Calculated properties

Within MACE-MPA-0 (machine-learned potential), monoclinic NaAg$_{2}$Al$_{3}$O$_{6}$ [#12] is found to have a cell volume of 256.2 Å³, a number of atoms in the cell of 24 and a volume per atom of 10.68 Å³.

In3PAsSb [Cm] was studied in GGA-PBE, where its cell volume (24 atoms) equals 735.1 Å³.

Within r²SCAN, trigonal Nb$_{6}$C$_{5}$N [#162] is found to have a cell volume (12 atoms) of 133.3 Å³.

Within PET-MAD-S 1.6 (machine-learned potential), ReBiO4 [Cmcm] is found to have a cell volume of 317.6 Å³ and a number of atoms in the cell of 24.